Computed values

Q: What does PBE give for β-LiAg (No. 221)?
A: The calculated band gap is 0.00 eV.

Task: estimate the HSE06 result for monoclinic Rb$_{2}$K$_{2}$O(O$_{2}$) (No. 12).
Answer: calculated band gap 2.98 eV